First-principles data

r²SCAN run on orthorhombic Ca6In5Ge (Cmmm) finished: occupation n_5s per In atom = 1.6, occupied In 5s band centre relative to EF = -5.32 eV, occupation n_5p per In atom = 2.7, occupied In 5p band centre relative to EF = -1.66 eV, occupation n_4s per Ge atom = 1.7, occupied Ge 4s band centre relative to EF = -8.00 eV
r²SCAN run on tetragonal LaTiSi (P4/nmm) finished: occupation n_5d per La atom = 2.2, occupied La 5d band centre relative to EF = -1.64 eV, occupation n_4f per La atom = 0.1, occupied La 4f band centre relative to EF = -1.22 eV, occupation n_3d per Ti atom = 2.8, occupied Ti 3d band centre relative to EF = -1.31 eV
r²SCAN+rVV10 run on orthorhombic GeS2F12 (Pnnm) finished: occupation n_2p per F atom = 5.3, normalized first moment of the occupied F 2p projected density of states about the VBM = -3.12 eV
r²SCAN run on orthorhombic EuReH9 (Cmcm) finished: occupation n_1s per H atom = 1.1, normalized first moment of the occupied H 1s projected density of states about the VBM = -5.42 eV